Computed values

C2H4N8O2Zn (space group C2/c); r2SCAN+rVV10; phonon entropy at 50 K: 20 J/(mol K); phonon entropy at 100 K: 65 J/(mol K); phonon entropy at 200 K: 148 J/(mol K); phonon entropy at 298 K: 218 J/(mol K); phonon entropy at 600 K: 393 J/(mol K); phonon entropy at 1000 K: 559 J/(mol K)
chalcopyrite NaPN2 (space group I-42d); r2SCAN meta-GGA; Cv (T = 50 K): 6.0 J/(mol K); Cv (T = 100 K): 21.6 J/(mol K); Cv (T = 200 K): 46.8 J/(mol K); Cv (T = 298 K): 62.8 J/(mol K); Cv (T = 600 K): 85.6 J/(mol K); Cv (T = 1000 K): 94.0 J/(mol K)
Ni7 Pd1 Se8 (space group P-3m1); PBEsol+DMFT; γ: 33.22 mJ/(mol K²)
Fe1 Mg14 O16 Zn1 (space group P4/mmm); r2SCAN+U; phonon entropy at 50 K: 6 J/(mol K); phonon entropy at 100 K: 54 J/(mol K); phonon entropy at 200 K: 256 J/(mol K); phonon entropy at 298 K: 467 J/(mol K); phonon entropy at 600 K: 941 J/(mol K); phonon entropy at 1000 K: 1331 J/(mol K)
Sr2Mg12Al7 (space group P-3); r2SCAN meta-GGA; energy above the convex hull: 97 meV atom⁻¹; E_coh: 2.37 eV per atom; density of states at the Fermi energy: 0.36 per eV per atom; unenhanced Sommerfeld coefficient γ: 18.1 mJ/(mol K²); crystallographic density Dx: 2.30 g/cc
ScAlO3 (scandium aluminate) (space group C2/m); r2SCAN, quasi-harmonic to first order, at constant pressure, with the electrons' part, if any; r2SCAN-calculated heat capacity Cp at 300 K: 87.5 J/(mol K)
La2MgNi2 (space group P4/mbm); r2SCAN meta-GGA; phonon entropy at 50 K: 39.0 J/(mol K); phonon entropy at 100 K: 98.0 J/(mol K); phonon entropy at 200 K: 175.0 J/(mol K); phonon entropy at 298 K: 223.0 J/(mol K); phonon entropy at 600 K: 309.0 J/(mol K); phonon entropy at 1000 K: 372.5 J/(mol K)
In2 La1 Sc2 (space group P4/mbm); r2SCAN meta-GGA; energy above the convex hull: 80 meV atom⁻¹; E_coh: 3.83 eV per atom; density of states at the Fermi energy: 0.86 per eV per atom; unenhanced Sommerfeld coefficient γ: 10.10 mJ/(mol K²); crystallographic density Dx: 6.00 g/cc
PdSe2 (space group C2/m); PBEsol+DMFT; γ: 3.114 mJ/(mol K²)
C2 Rh1 Y1 (space group Amm2), +2% uniaxial strain along [010]; PBEsol+DMFT; γ: 1.888 mJ/(mol K²)
δ-Pd2Al3; r2SCAN meta-GGA; energy above the convex hull: 0.0 meV atom⁻¹; E_coh: 4.60 eV per atom; density of states at the Fermi energy: 0.22 per eV per atom; unenhanced Sommerfeld coefficient γ: 2.55 mJ/(mol K²); crystallographic density Dx: 6.14 g/cc; vs measured: density 6.132 g/cm³ (X-ray)
C2 N2 Ti3 V1 (space group C2/m); PBEsol+DMFT; γ: 12.960 mJ/(mol K²)